Simulation summary

| compound | space group | case | functional | remark | result | experimental value |
|---|---|---|---|---|---|---|
| Ba4MgAg | P4/mmm | - | r2SCAN meta-GGA | - | average atomic basin volume of barium from Bader analysis 46.2 Å3; average atomic basin volume of magnesium from Bader analysis 52.9 Å3; average atomic basin volume of silver from Bader analysis 47.0 Å3 | - |
| CsTmZnTe3 | Cmcm | Tm on Cs's site | r2SCAN+rVV10 with HSE06 band edges | further charges may be stable | 0–0 transition energy for hole capture starting from charge state +1 1.23 eV; lattice relaxation energy for hole capture by the +1 charge state 0.25 eV; average phonon energy ⟨ħω⟩ for hole trapping at a defect of charge +1 15 meV; Huang–Rhys factor S (lower bound, hole capture, q = +1) 16.3; classical hole capture barrier from the configuration coordinate diagram (initial charge +1) 0.98 eV; PL peak position for radiative hole capture by the +1 charge state 0.99 eV | - |
| Ca3TeO6 | P21/c | electrons | HSE06 + spin-orbit coupling | - | Seebeck coefficient at 900 K and a carrier concentration of 1e+18 cm⁻³ -586 μV/K; Seebeck coefficient at 900 K and a carrier concentration of 1e+19 cm⁻³ -390 μV/K; Seebeck coefficient at 900 K and a carrier concentration of 1e+20 cm⁻³ -211 μV/K; Seebeck coefficient at 900 K and a carrier concentration of 1e+21 cm⁻³ -104 μV/K | - |
| KI | Fm-3m | on the r2SCAN+rVV10 structure | G0W0@PBE | - | computed E_gap 6.25 eV | band gap 6.3 eV (rocksalt, 80 K, direct, Γ15(3/2)-Γ1 interband threshold, optical absorption) |
| Zn2NiTa2O8 | C2/c | - | r2SCAN+U | - | C11 212 GPa; C12 121 GPa; C13 83.0 GPa; C22 287 GPa; C23 128 GPa; C33 271 GPa | - |
| Rb7NaZn2O6 | P-1 | - | r2SCAN meta-GGA | - | formation energy -1.35 eV per atom | - |
| AlF3 | Cmcm | Ge on Al's site, site 8d at 0.25 0.25 0 | r2SCAN with HSE06 band edges | - | photoluminescence linewidth at 300 K for recombination of a valence-band hole with the defect in charge state 0 1.09 eV | - |
| delafossite YCuO2 | R-3m | neutral vacancy on the yttrium sublattice, under yttrium-rich conditions | r2SCAN meta-GGA | - | defect formation energy (no ionic relaxation) 12.95 eV; Δμ_tot 3 μ_B | - |
| SrIn | Cmcm | - | r2SCAN meta-GGA | - | interband part of Im ε(ω) at a photon energy of 3 eV 5.7; interband part of Im ε(ω) at a photon energy of 5 eV 4.6 | - |
| Pd6Se | R-3m | - | PBEsol+DMFT | - | largest lasting magnetic moment of any d shell in the paramagnetic regime 0.068 μ_B; highest instantaneous on-site magnetic moment of the d electrons 0.732 μ_B; quasiparticle mass enhancement 1/Z 1.141 | - |
| InSe | I4/mmm | - | r2SCAN meta-GGA | - | reflection dip wavelength λ_dip 470 nm; dip reflectivity R_dip 46 % | - |
| Rb3Sb2Br9 | P-3m1 | negative charge carriers (e⁻) | r2SCAN + spin-orbit coupling | - | (S²σ/τ)_max at T = 300 K 11 ×10¹⁰ W/(m K² s); (S²σ/τ)_max at T = 600 K 20 ×10¹⁰ W/(m K² s); (S²σ/τ)_max at T = 900 K 25 ×10¹⁰ W/(m K² s) | - |
| HfPt2Se5Te | Cm | - | r2SCAN+SOC | - | mh* (harmonic average over directions) 0.765 m_e | - |
| Sr3NiC4 | C2/m | - | r2SCAN meta-GGA | - | interband part of Im ε(ω) at a photon energy of 0.5 eV 15; interband part of Im ε(ω) at a photon energy of 0.75 eV 13; interband part of Im ε(ω) at a photon energy of 1 eV 7.4; interband part of Im ε(ω) at a photon energy of 1.25 eV 8.6; interband part of Im ε(ω) at a photon energy of 1.5 eV 8.5; interband part of Im ε(ω) at a photon energy of 2 eV 6.0 | - |
| Nb2CAs MAX phase | P63/mmc | (10-10) surface, ending in As (out of Nb2As) over 2 Nb (out of Nb2As) and 2 C | r2SCAN meta-GGA | - | surface energy σ 1.78 J m-2 | - |
| Cu2RuCl6 | R-3 | - | r2SCAN+rVV10 | - | total magnetic moment per atom 0.22 μ_B/atom | - |